Computed values

[DFT (r2SCAN)] LiO3Ta, oxygen vacancy diffusion, rhombohedral, +2 charge state (remark: not checked against measurements): migration barrier (one hop, over the shortest distance, 2.72 Å) = 0.91 eV
[DFT (r2SCAN)] CaF2 (space group Fm-3m), Li migration by the interstitial mechanism, fluorite-type, charge +1: migration barrier (in all three dimensions) = 1.20 eV
[DFT (r2SCAN)] HK, hydrogen vacancy diffusion, rock-salt, +1 charge state: migration barrier (one hop, over the shortest distance, 4.00 Å) = 0.43 eV
[DFT (r2SCAN)] NTa (space group #187), V_Ta-mediated Ru_Ta diffusion, WC-type (remark: 1 of the search's elastic bands or relaxations gave no result, which could hide a lower path): migration barrier (within the (0 0 1) plane) = 3.77 eV, top of the highest hop in which the guest moves = 3.47 eV, upper bound on the migration barrier (in all three dimensions) = 4.70 eV
[hybrid DFT (HSE06)] AlLaO3 (space group #167), nickel hopping between interstitial positions, rhombohedral, +1 charge state, unpaired electrons: 1: migration barrier (in all three dimensions) = 1.97 eV
[RPA+ on r²SCAN's orbitals] GeSi, calcium hopping between interstitial positions, ordered zinc-blende, +2 charge state: migration barrier (in all three dimensions) = 1.58 eV
[RPA+ on HSE06's orbitals] GeO2, Na migration by the interstitial mechanism, α-quartz, charge +1 (remark: 1 of the search's elastic bands or relaxations gave no result, which could hide a lower path; this method missed its lab check): migration barrier (along [0 0 1]) = 0.09 eV
[HSE06 on a learned potential's paths] wolframite-type GaTaO4 (space group P2/c), Ga migration by the vacancy mechanism, charge: 3, path: the easiest: migration barrier = 2.20 eV
[RPA+ on r²SCAN's orbitals] TiO2, H migration by the interstitial mechanism, anatase, charge +1 (remark: this method missed its lab check): migration barrier (within the (0 0 1) plane) = 0.54 eV
[RPA+ on HSE06's orbitals] SeZn, calcium hopping between interstitial positions, zinc-blende, +2 charge state (remark: this method missed its lab check): migration barrier (in all three dimensions) = 1.17 eV
[HSE06 on a learned potential's paths] perovskite LaO3Sc, oxygen vacancy diffusion, ion charge: -2, path: the easiest: migration barrier = 0.52 eV
[DFT (r2SCAN)] Ru (space group #194), V_Ru-mediated Si_Ru diffusion, hcp: migration barrier (in all three dimensions) = 1.76 eV, top of the highest hop in which the guest moves = 0.64 eV, activation energy of diffusion = 4.31 eV, vacancy formation energy = 2.89 eV, solute-vacancy binding energy (positive if they attract) = 0.34 eV